Calculated properties

* orthorhombic Sc3Au2Zn2 (Cmmm): r2SCAN energy above hull 98 meV/atom, cohesive energy 3.69 eV/atom, states at Fermi level 0.80 per eV per atom, unenhanced Sommerfeld coefficient 13.23 mJ/(mol K²), density 8.56 g/cm³, formation energy with spin-orbit coupling -0.588 eV/atom
* rhombohedral Mg2MnTi3S8 (R-3m): r2SCAN energy above hull 67 meV/atom, cohesive energy 4.66 eV/atom, states at Fermi level 0.33 per eV per atom, unenhanced Sommerfeld coefficient 10.9 mJ/(mol K²), density 3.00 g/cm³
* hexagonal Ni3ZnB (P6_3/mmc): r2SCAN energy above hull 121 meV/atom, cohesive energy 4.48 eV/atom, states at Fermi level 0.55 per eV per atom, unenhanced Sommerfeld coefficient 6.50 mJ/(mol K²), density 8.13 g/cm³
* La2PtS (R-3m): r2SCAN+rVV10 energy above hull 98 meV/atom, cohesive energy 6.17 eV/atom, states at Fermi level 0.58 per eV per atom, unenhanced Sommerfeld coefficient 5.48 mJ/(mol K²), density 7.83 g/cm³, formation energy with spin-orbit coupling -1.738 eV/atom
* orthorhombic YPd3Au4 (Immm): r2SCAN energy above hull 18 meV/atom, cohesive energy 4.25 eV/atom, states at Fermi level 0.35 per eV per atom, unenhanced Sommerfeld coefficient 6.56 mJ/(mol K²), density 14.27 g/cm³, formation energy with spin-orbit coupling -0.488 eV/atom
* tetragonal TiNi15Ge4 (P4/mmm): r2SCAN energy above hull 1 meV/atom, cohesive energy 4.79 eV/atom, states at Fermi level 0.50 per eV per atom, unenhanced Sommerfeld coefficient 23.6 mJ/(mol K²), density 9.12 g/cm³
* monoclinic Y3Ag2Al4 (C2/m): r2SCAN energy above hull 20 meV/atom, cohesive energy 4.09 eV/atom, states at Fermi level 0.49 per eV per atom, unenhanced Sommerfeld coefficient 10.44 mJ/(mol K²), density 5.06 g/cm³
* tetragonal CaCrFeP2 (I-4m2): r2SCAN energy above hull 74 meV/atom, cohesive energy 4.15 eV/atom, states at Fermi level 0.21 per eV per atom, unenhanced Sommerfeld coefficient 2.45 mJ/(mol K²), density 4.23 g/cm³